We ran DFT-r2SCAN on CaAg5P [I4/mmm] and found that its theoretical density is 7.76 g/cm3, its energy relative to competing phases is 57 meV/atom, its cohesive energy of the solid is 3.15 eV per atom and its DOS at the Fermi level is 0.32 per eV per atom.
We ran DFT-r2SCAN on CrB-type WB (at 20 GPa) and found that its longest B–X distance (X = first-shell neighbor) is 1.833 Å and its relative volume change is -4.899 %.
We ran MACE-MPA-0 (machine-learned potential) on H₂Cd₂SiO₅ [Imm2] and found that its formation energy is -1.7 eV per atom.
When Na6CuPd2O6 [Cmmm] is calculated with DFT-r2SCAN (remark: the magnetic order is undecided), the maximum atomic magnetic moment μ_max is 0.61 μB, the saturation magnetic polarisation Js is 0.05 T and the energy of the lowest non-ferromagnetic order relative to the ferromagnetic state is 0.0 meV per magnetic atom.
When SiCN [Pbcn] is calculated with r2SCAN+rVV10, the mean atomic volume is 12 Å³/atom.
We ran PET-OMAD-S (machine-learned potential) on ordered In₀.₆Al₀.₂Ga₀.₂N [Cm] and found that its polycrystalline shear modulus in the Voigt-Reuss-Hill approximation is 66.24 GPa, its polycrystalline Young's modulus (Hill) is 173.3 GPa, its highest zone-center phonon frequency of the computed cell is 667.5 cm⁻¹, its energy relative to the composition-weighted average of In₃Ga₂N₅ and In₃Al₂N₅ in their Cm forms is 0.057 meV/atom, its Poisson's ratio (Hill) is 0.308 and its Vickers hardness HV from an empirical formula is 10.00 GPa.
We ran PBE+D3(BJ) on a sheet of MgZnCl4 [P2/m] (2 layers) and found that its energy of cleavage is 0.2 J m⁻².
When Li2MgGa [F-43m] is calculated with DFT-PBE, the formation energy is -0.2 eV per atom.